DFT results

r2SCAN run on Pb2Si3Ge5 [R3m, #160] finished: cell volume V (hexagonal axes) = 754.7 Å³, number of formula units Z = 3
r2SCAN run on Ga7Pd5 [R-3m, #166] finished: cell volume V (hexagonal axes) = 573.8 Å³, number of formula units Z = 3
mBEEF run on RhLiK2H6 [Fm-3m, #225] finished: cell volume V = 491.8 Å³, number of atoms in the cell = 40
LDA+U run on Na2TeF6 [P-31m, #162] finished: cell volume V (9 atoms) = 124.7 Å³, volume per atom = 13.86 Å³